Computed values

## BaPdAuAl2 (P4/nmm)
r2SCAN results
energy above hull: 102 meV/atom
cohesive energy: 4.04 eV/atom
states at Fermi level: 0.45 per eV per atom
unenhanced Sommerfeld coefficient: 5.25 mJ/(mol K²)
density: 7.45 g/cm³
formation energy with spin-orbit coupling: -0.705 eV/atom

## NbMn4Rh (F-43m)
r2SCAN results
energy above hull: 194 meV/atom
cohesive energy: 4.17 eV/atom
states at Fermi level: 0.58 per eV per atom
unenhanced Sommerfeld coefficient: 8.22 mJ/(mol K²)
density: 8.20 g/cm³

## SrLaAgS₃ (P2₁/m)
r2SCAN+rVV10 results
vibrational entropy (50 K): 28.8 J/(mol K)
vibrational entropy (100 K): 80.4 J/(mol K)
vibrational entropy (200 K): 162.0 J/(mol K)
vibrational entropy (298 K): 216.6 J/(mol K)
vibrational entropy (600 K): 318.0 J/(mol K)
vibrational entropy (1000 K): 393.6 J/(mol K)

## Cr2VS4 (C2/m)
r2SCAN results
isochoric heat capacity (50 K): 18.9 J/(mol K)
isochoric heat capacity (100 K): 70.0 J/(mol K)
isochoric heat capacity (200 K): 131.6 J/(mol K)
isochoric heat capacity (298 K): 152.6 J/(mol K)
isochoric heat capacity (600 K): 168.7 J/(mol K)
isochoric heat capacity (1000 K): 172.2 J/(mol K)

## La₃Pt₄Zn₇ (C2/m)
r2SCAN results
energy above hull: 23 meV/atom
cohesive energy: 3.98 eV/atom
states at Fermi level: 0.51 per eV per atom
unenhanced Sommerfeld coefficient: 16.8 mJ/(mol K²)
density: 10.25 g/cm³
formation energy with spin-orbit coupling: -0.761 eV/atom

## Cr2Ni9Cu (P4/mmm)
r2SCAN results
energy above hull: 34 meV/atom
cohesive energy: 4.36 eV/atom
states at Fermi level: 0.99 per eV per atom
unenhanced Sommerfeld coefficient: 28.1 mJ/(mol K²)
density: 8.82 g/cm³

## Ti₃SnO₈ (C222)
PBEsol results
mean linear thermal expansion coefficient at 300 K: 3.349 10⁻⁶/K
mean Grüneisen parameter at 300 K: 0.697
heat capacity at constant pressure at 300 K: 224.8 J/(mol K)
entropy at 298.15 K: 212.3 J/(mol K)

## Hf₇Cu₁₀ (Cmce)
r2SCAN, quasi-harmonic to first order, at constant pressure, with the electrons' part, if any results
heat capacity at constant pressure at 300 K by r2SCAN: 420 J/(mol K)

## Nb₃V₃C₅N (P4/mmm)
PBEsol+DMFT results
electronic heat capacity coefficient γ: 24.92 mJ/(mol K²)

## cubic antiperovskite Li₃SeF
r2SCAN, harmonic results
vibrational entropy at 298 K by r2SCAN: 124.5 J/(mol K)
highest phonon at Γ without the LO shift by r2SCAN: 417 cm⁻¹
most imaginary phonon (negative, or 0 if there is none) by r2SCAN: 0 cm⁻¹
lowest optical phonon at Γ (negative if imaginary) by r2SCAN: 161 cm⁻¹
mean phonon frequency by r2SCAN: 254 cm⁻¹
zero-point energy by r2SCAN: 47.2 meV per atom

## ZrNbO4 (I41md)
r2SCAN results
energy above hull: 95 meV/atom
cohesive energy: 7.09 eV/atom
states at Fermi level: 0.35 per eV per atom
unenhanced Sommerfeld coefficient: 4.98 mJ/(mol K²)
density: 5.54 g/cm³

## CaCu₂C₂ (Fddd)
PBEsol+DMFT results
electronic heat capacity coefficient γ: 5.645 mJ/(mol K²)

## CoPdIn₂ (P4/mmm)
r2SCAN results
energy above hull: 164 meV/atom
cohesive energy: 3.61 eV/atom
states at Fermi level: 0.37 per eV per atom
unenhanced Sommerfeld coefficient: 3.48 mJ/(mol K²)
density: 9.99 g/cm³

## trigonal kalsilite (KAlSiO₄)
r2SCAN results
isochoric heat capacity (50 K): 24.5 J/(mol K)
isochoric heat capacity (100 K): 54.6 J/(mol K)
isochoric heat capacity (200 K): 93.1 J/(mol K)
isochoric heat capacity (298 K): 117.6 J/(mol K)
isochoric heat capacity (600 K): 152.6 J/(mol K)
isochoric heat capacity (1000 K): 165.9 J/(mol K)
experimental value: KAlSiO4 (kaliophilite): heat capacity 119.8 J/(mol K) (298 K)

## Sc6Ag5Ga (Cmmm)
r2SCAN results
energy above hull: 5 meV/atom
cohesive energy: 3.79 eV/atom
states at Fermi level: 0.66 per eV per atom
unenhanced Sommerfeld coefficient: 18.7 mJ/(mol K²)
density: 6.16 g/cm³

## SrMn(PO4)2 (P-3)
r2SCAN+U results
isochoric heat capacity (50 K): 32 J/(mol K)
isochoric heat capacity (100 K): 80 J/(mol K)
isochoric heat capacity (200 K): 151 J/(mol K)
isochoric heat capacity (298 K): 197 J/(mol K)
isochoric heat capacity (600 K): 259 J/(mol K)
isochoric heat capacity (1000 K): 283 J/(mol K)